Computed values

Compound	Symmetry	Case	Theory	Remark	Result
C12H12N2O3S	P-1	-	r²SCAN+rVV10	-	ratio of bulk modulus to shear modulus 2.05; vl 3.82 km s⁻¹; vt 2.08 km s⁻¹; average sound velocity 2.32 km s⁻¹; Debye temperature θD 325 K; minimal lattice thermal conductivity (k_min) 0.99 W/m-K
intermetallic ZrCoPt2	I4/mmm, #139	-	PBEsol+DMFT	-	largest paramagnetic-state d-shell local moment at long times 1.207 μB; maximum instantaneous local moment of a d shell 1.706 μB
LaCN2I	P21/m, #11	-	r2SCAN meta-GGA	-	lowest Γ-point phonon frequency excluding acoustic modes (imaginary reported as negative) 75.16 cm^-1; mean electronic dielectric constant ε∞ 5.378; polarization-averaged long-wavelength refractive index 2.319
cesium iron oxide (Cs3FeO4)	Imm2, #44	-	r²SCAN+U	-	distance to the convex hull 37 meV per atom; D_calc 4.61 g/cm^3
potassium lanthanum tantalum oxide (KLa2TaO6)	R3, #146	neutral Ta-on-La antisite defect (Ta_La) (site 2 of 2), calculated in a cell of 30 atoms	HSE06 hybrid DFT	doubtful: the moment doesn't fit the electron count, so bands are partly filled on this k-mesh	calculated largest energy gap near the Fermi level 3.396 eV; calculated energy gap between occupied and unoccupied states 0.000 eV; net magnetic moment of the simulation cell (spin only) 1 μB; maximum site-projected spin moment 0.591 μB
CsCl-type InY	-	Ta dopant on an Y site (Ta_Y), 1 of 16 replaced	rMS-RPBEl	doubtful: it includes the strain energy of another functional's geometry	substitution energy E_sub 3.00 eV
Hf4AlC2N	P63/mmc	-	r2SCAN meta-GGA	-	occupation n_5d per Hf atom 2.7; centre of gravity of the occupied Hf 5d states with respect to the Fermi energy -3.36 eV; occupation n_3p per Al atom 2.2; centre of gravity of the occupied Al 3p states with respect to the Fermi energy -2.29 eV; occupation n_2p per C atom 3.3; centre of gravity of the occupied C 2p states with respect to the Fermi energy -3.54 eV
intermetallic Ba3Ag3Au2	Cmcm, #63	-	r2SCAN meta-GGA	-	occupation n_5p per Ba atom 6.0; centre of gravity of the occupied Ba 5p states with respect to the Fermi energy -14.24 eV; occupation n_4d per Ag atom 9.9; centre of gravity of the occupied Ag 4d states with respect to the Fermi energy -4.93 eV; occupation n_5d per Au atom 9.8; centre of gravity of the occupied Au 5d states with respect to the Fermi energy -4.51 eV
intermetallic Y5Al2Bi2	Cmce, #64	-	r²SCAN+rVV10	-	occupation n_6p per Bi atom 3.8; centre of gravity of the occupied Bi 6p states with respect to the Fermi energy -2.70 eV
CmPd3	Pm-3m, #221	-	r2SCAN meta-GGA	-	EFG Vzz (Pd) -11.0 ×10²¹ V/m²; EFG asymmetry (Pd) 0.02; Pd quadrupolar coupling magnitude 176 MHz; highest NQR transition frequency for Pd 52.9 MHz
BaP2O4H4	Ccce, #68	N dopant on an O site (N_O), 1 of 16 replaced	r²SCAN+D3(BJ)	-	cell length a 6.249 Å; b 15.04 Å; c lattice constant 6.159 Å; avg. dopant–NN distance 1.604 Å; relative change in volume per atom -0.003 %
Rb2SCl6	Fm-3m, #225	ε_[111] = +1%, uniaxial	r2SCAN meta-GGA	-	lowest Γ-point phonon frequency excluding acoustic modes (imaginary reported as negative) 51.06 cm^-1; mean electronic dielectric constant ε∞ 3.430; polarization-averaged long-wavelength refractive index 1.852; linear birefringence (e-ray index minus o-ray index) -0.009
yttrium bismuth fluoride (Y2BiF11)	Ibam, #72	-	r2SCAN meta-GGA	-	conduction-band effective mass along b 1.1 m₀; effective electron mass in the c direction 1.1 m₀; electron effective mass along [100] 1.5 m₀
gold tin fluoride (Au2SnF8)	P-1, #2	-	r²SCAN with spin–orbit coupling	-	SOC-induced valence-band spin splitting 0.00 meV; spin-splitting coefficient αVB 0.00 eV Å; spin splitting of the conduction band 0.00 meV; CB spin-splitting coefficient α 0.00 eV Å
PtB2	Pmmn	-	GGA-PBEsol	-	E_form 0.15 eV/atom
copper zinc iridium oxide (CuZnIrO4)	Imma, #74	-	r2SCAN meta-GGA	-	E_form -1.01 eV/atom
barium hafnium ruthenium oxide (Ba4HfRu3O12)	R-3m, #166	-	r2SCAN meta-GGA	-	largest sphere-integrated spin magnetic moment 1.12 μB
Ba2CoPdO6	C2/m	-	r²SCAN+U	-	occupation n_2p per O atom 5.1; centre of gravity of the occupied O 2p states with respect to the Fermi energy -2.52 eV
intermetallic Pt3Ga2Bi	Cmcm, #63	-	r2SCAN meta-GGA	-	hyperbolic bandwidth 0.00 eV; average interband ε₂ between 800 and 2500 nm 54
bismuth indium selenide (BiIn2Se4)	P4/nnc, #126	-	r²SCAN+rVV10 and r²SCAN	-	frequency of the strongest IR mode 103 cm^-1; IIR of the strongest band 690 km/mol; sum of IR intensities 1620 km/mol; wavenumber of the highest-lying longitudinal polar phonon 245 cm^-1
Mg5CdS4Te2	P3m1, #156	-	SevenNet-0 (machine-learned potential)	-	lowest Γ-point phonon frequency excluding acoustic modes (imaginary reported as negative) 29.04 cm^-1
intermetallic Zr2Zn3Sn	Fmmm, #69	-	r2SCAN meta-GGA	-	D_calc 7.54 g/cm^3
cobalt selenide (Co3Se2)	Cmcm, #63	-	PET-OMat-S (machine-learned potential)	-	bulk modulus 128 GPa
Sn(110) (I41/amd) on top of RuB2(110) (Pmmn), fit 3	-	-	r²SCAN+rVV10	-	work of separation 1.88 J m⁻²; minimum interfacial distance 2.40 Å; work function of Sn minus that of RuB2 -0.865 eV
Sr8P5Se	I-4, #82	-	r²SCAN+rVV10	-	occupation n_3p per P atom 4.9; centre of gravity of the occupied P 3p states with respect to the Fermi energy -0.82 eV; occupation n_4p per Se atom 5.4; centre of gravity of the occupied Se 4p states with respect to the Fermi energy -2.51 eV
barium plutonium zirconium oxide (Ba3PuZr2O9)	P-3m1, #164	-	r²SCAN+U	-	⟨q_Bader⟩(Ba) 1.58 e; ⟨q_Bader⟩(Pu) 2.40 e; ⟨q_Bader⟩(Zr) 2.64 e; ⟨q_Bader⟩(O) -1.38 e
F-43m ZnSe(100) on I-42d CdSnP2(100), fit 3	-	-	HSE06 hybrid DFT	not checked against measurements	VBO (ZnSe relative to CdSnP2) -0.18 eV; CBO (ZnSe relative to CdSnP2) 0.96 eV
Ir3Ge	I4/mcm	-	SevenNet-0 (machine-learned potential)	-	C44 53.64 GPa; highest phonon frequency at q = 0 for the cell used in the calculation 207.2 cm^-1; ν_VRH 0.415; longitudinal wave velocity of the polycrystalline aggregate 4.333 km s⁻¹; shear sound speed (polycrystalline) 1.652 km s⁻¹; Debye temperature derived from elastic moduli 228.7 K
RbUI2Br8	P-1	-	r²SCAN+rVV10 shifted to the HSE06 gap	-	calculated absorption onset energy minus bandgap 0.08 eV; threshold energy for direct absorption of 10 per micrometer 3.14 eV; direct absorption coefficient at 589 nm 0.00 per μm; ideal solar cell efficiency for a 0.5 μm thick absorber with direct absorption only 17.3 %
Na2PtH6	Fm-3m	-	r2SCAN meta-GGA	-	distance to the convex hull 0.0 meV per atom; cohesive energy 2.86 eV/atom; D_calc 4.28 g/cm^3; formation energy E_f calculated with spin–orbit coupling (SOC) -0.439 eV/atom
Zn2TeSe	Cm, #8	-	r²SCAN and r²SCAN+rVV10	-	index of refraction (polarization at polar angle 4° from z, azimuth 0° from x) 2.678; refractive index nb (E ∥ b) 2.684; index of refraction (polarization at polar angle 86° from z, azimuth 180° from x) 2.685
silver tantalum fluoride (Ag3TaF8)	C222, #21	-	r²SCAN+rVV10	-	DOS effective mass md* of the conduction band 0.84 m₀; conduction-band effective DOS at 300 K 1.9e+19 per cm³; energy difference between the first and second conduction bands 1.54 eV; valence-band hole effective mass 7.2 m₀; mdh* 12 m₀; VB effective density of states at 300 K 1.1e+21 per cm³